Simulation summary

- Pt4ZrHf2Sb4 [I-42m], electrons in the conduction band: HSE06 + SOC S (600 K, doping 1e+18 cm⁻³) -622 μV K⁻¹, S (600 K, doping 1e+19 cm⁻³) -428 μV K⁻¹, S (600 K, doping 1e+20 cm⁻³) -257 μV K⁻¹, S (600 K, doping 1e+21 cm⁻³) -122 μV K⁻¹
- Ba2TeF2 [I4/mmm], electrons: HSE06 + SOC S (600 K, doping 1e+18 cm⁻³) -545 μV K⁻¹, S (600 K, doping 1e+19 cm⁻³) -348 μV K⁻¹, S (600 K, doping 1e+20 cm⁻³) -170 μV K⁻¹, S (600 K, doping 1e+21 cm⁻³) -64 μV K⁻¹
- NaBa4CuO10C2 [I-42m], p-type conduction: HSE06 + SOC S (600 K, doping 1e+18 cm⁻³) 688 μV K⁻¹, S (600 K, doping 1e+19 cm⁻³) 490 μV K⁻¹, S (600 K, doping 1e+20 cm⁻³) 292 μV K⁻¹, S (600 K, doping 1e+21 cm⁻³) 105 μV K⁻¹
- Li3P7 (trilithium heptaphosphide) [P212121], electrons in the conduction band: r2SCAN + SOC S (600 K, doping 1e+18 cm⁻³) -723 μV K⁻¹, S (600 K, doping 1e+19 cm⁻³) -525 μV K⁻¹, S (600 K, doping 1e+20 cm⁻³) -328 μV K⁻¹, S (600 K, doping 1e+21 cm⁻³) -139 μV K⁻¹